DFT results

## Sc3RhAl3Sn2 (space group P-62m)
r2SCAN results
shear modulus: 64.2 GPa
Young's modulus: 157 GPa
Poisson ratio: 0.22
density: 5.28 g/cm³
hydrostatic bulk modulus: 94.0 GPa
universal anisotropy index: 0.18

## NaAl4W3Re4O27 (space group Pc)
r2SCAN results
shear modulus: 88 GPa
Young's modulus: 218 GPa

## La4SiO2 (space group Cmcm)
r2SCAN results
shear modulus: 41.8 GPa
Young's modulus: 107 GPa
Poisson ratio: 0.28
density: 6.43 g/cm³
hydrostatic bulk modulus: 80.6 GPa
universal anisotropy index: 0.09

## Pt9 Ti1 Zr2 (space group P4/mmm)
r2SCAN results
shear modulus: 114 GPa
Young's modulus: 297 GPa
Poisson ratio: 0.30
density: 17.3 g/cm³
hydrostatic bulk modulus: 247 GPa
universal anisotropy index: 0.19

## CdSbP (space group C2)
r2SCAN+rVV10 results
shear modulus: 22 GPa
Young's modulus: 55 GPa

## BaOs4Sb12 (space group Im-3)
r2SCAN results
shear modulus: 58.1 GPa
Young's modulus: 147 GPa
Poisson ratio: 0.27
density: 9.43 g/cm³
hydrostatic bulk modulus: 107 GPa
universal anisotropy index: 0.31

## SrZn2(AsO4)2 (space group P21/c)
r2SCAN results
shear modulus: 20.8 GPa
Young's modulus: 56.1 GPa
Poisson ratio: 0.35
density: 4.24 g/cm³
hydrostatic bulk modulus: 61.8 GPa
universal anisotropy index: 1.2

## Br6 Mn1 Rb4 (space group R-3c)
r2SCAN+U+rVV10 results
shear modulus: 10.0 GPa
Young's modulus: 25.0 GPa
Poisson ratio: 0.26
density: 3.78 g/cm³
hydrostatic bulk modulus: 17.1 GPa
universal anisotropy index: 0.13

## α-P<sub>4</sub>S<sub>4</sub>
r2SCAN+rVV10 results
shear modulus: 7.6 GPa
Young's modulus: 18.9 GPa
Poisson ratio: 0.25
density: 2.26 g/cm³
hydrostatic bulk modulus: 12.7 GPa
universal anisotropy index: 1.7
experimental value: density 2.22 g/cm³ (α, 290 K, monoclinic)

## SrCo2Fe(PO4)3 (space group Imma)
r2SCAN+U results
shear modulus: 59.6 GPa
Young's modulus: 153 GPa
Poisson ratio: 0.28
density: 3.99 g/cm³
hydrostatic bulk modulus: 117 GPa
universal anisotropy index: 0.12

## Fe1 Pt5 (space group P4/mmm)
r2SCAN results
shear modulus: 70.7 GPa
Young's modulus: 194 GPa
Poisson ratio: 0.37
density: 19.2 g/cm³
hydrostatic bulk modulus: 247 GPa
universal anisotropy index: 0.98

## La1 Zn2 (space group P6<sub>3</sub>/mmc)
r2SCAN results
shear modulus: 31 GPa
Young's modulus: 79 GPa

## Al1 Mn3 (space group I4/mmm)
r2SCAN results
shear modulus: 71.5 GPa
Young's modulus: 173 GPa
Poisson ratio: 0.21
density: 5.94 g/cm³
hydrostatic bulk modulus: 99.6 GPa
universal anisotropy index: 1.3

## Ir1 Nb1 O16 Ti6 (space group C2)
r2SCAN+U results
shear modulus: 103 GPa
Young's modulus: 268 GPa

## Ag3 F1 (space group P2<sub>1</sub>/m)
r2SCAN results
shear modulus: 19.6 GPa
Young's modulus: 54.7 GPa
Poisson ratio: 0.40
density: 9.19 g/cm³
hydrostatic bulk modulus: 87.4 GPa
universal anisotropy index: 0.96

## Ag1 Al1 La3 (space group C2/m)
r2SCAN results
shear modulus: 18.1 GPa
Young's modulus: 46.9 GPa
Poisson ratio: 0.30
density: 6.25 g/cm³
hydrostatic bulk modulus: 38.3 GPa
universal anisotropy index: 0.59

## Zr2Co2In (space group P4/mbm)
r2SCAN results
shear modulus: 62 GPa
Young's modulus: 159 GPa

## Ag2 K1 P1 S3 Se1 (space group Cm)
r2SCAN results
shear modulus: 13.4 GPa
Young's modulus: 36.2 GPa
Poisson ratio: 0.35
density: 4.07 g/cm³
hydrostatic bulk modulus: 35.5 GPa
universal anisotropy index: 1.3

## Bi3 Sn1 (space group Im-3m)
r2SCAN+rVV10 results
shear modulus: 24 GPa
Young's modulus: 62 GPa

## N2 O3 Zr8 (space group C2/m)
r2SCAN results
shear modulus: 104 GPa
Young's modulus: 262 GPa

## Mg2 Rh1 Sr1 Zn1 (space group P4/mmm)
r2SCAN results
shear modulus: 16.8 GPa
Young's modulus: 45.7 GPa
Poisson ratio: 0.36
density: 4.18 g/cm³
hydrostatic bulk modulus: 52.9 GPa
universal anisotropy index: 7.6

## Al1 Mo4 Ti1 (space group C2/m)
r2SCAN results
shear modulus: 77.7 GPa
Young's modulus: 206 GPa
Poisson ratio: 0.32
density: 8.14 g/cm³
hydrostatic bulk modulus: 195 GPa
universal anisotropy index: 0.35

## La1 Pt2 Si1 Sn1 (space group P4/nmm)
r2SCAN results
shear modulus: 40.1 GPa
Young's modulus: 109 GPa
Poisson ratio: 0.36
density: 11 g/cm³
hydrostatic bulk modulus: 131 GPa
universal anisotropy index: 0.76

## O5 Ti4 (space group I4/m)
r2SCAN+U results
shear modulus: 100 GPa
Young's modulus: 253 GPa